Simulation summary

[r2SCAN with HSE06 band edges] pyrite-type ruthenium diselenide, N at the Se position, in the growth environment that most promotes this defect (remark: further charges may be stable): formation energy with Fermi level at valence band top (charge +3) = 1.65 eV, formation energy with Fermi level at valence band top (charge +2) = 2.18 eV, formation energy with Fermi level at valence band top (charge +1) = 2.93 eV, formation energy with Fermi level at valence band top (charge 0) = 4.05 eV, formation energy with Fermi level at valence band top (charge -1) = 5.03 eV
[r²SCAN] Zn5AgZr6 (Immm, no. 71): absorption of a small sphere in water (400 to 700 nm) = 14 μm²/μm³, absorption of a small sphere in water (700 to 1350 nm) = 5.0 μm²/μm³
[r2SCAN with HSE06 band edges] Ga2GeO5 (Cmcm, no. 63), Cl at the O position, site (0, 0.05, 0.62), multiplicity 8, Wyckoff letter f (remark: further charges may be stable): unpaired electrons (charge +1) = 0.00, unpaired electrons (charge 0) = 1
[r²SCAN] BiPt4Pd2 (C2/m, no. 12): bulk modulus = 188 GPa
[r2SCAN+U+rVV10 shifted to the HSE06 gap] Ti2TlCl6 (C2/m, no. 12): computed onset above band gap = 0.00 eV, onset of direct absorption at 10 per μm = 1.05 eV, direct absorption at 589 nm = 0.11 per μm
[r²SCAN] NaGaO2 (Pna21): largest longitudinal e = 1.03 C/m², largest longitudinal d = 16.4 pC/N, largest shear d = 24.7 pC/N, size of hydrostatic d = 4.7 pC/N, largest longitudinal g = 195 mV m/N, largest thickness coupling k2 = 13.0 %
[r2SCAN with HSE06 band edges] Au3ScO6 (P-1), interstitial O, in equilibrium with the phases into which the crystal would decompose (remark: further charges may be stable): formation energy with Fermi level in mid gap = 2.01 eV
[r²SCAN] zinc sulphide (P3m1, no. 156): thermal pressure at 300 K (a) = 1.4 MPa/K, thermal pressure at 300 K (b) = 1.4 MPa/K, thermal pressure at 300 K (c) = 1.5 MPa/K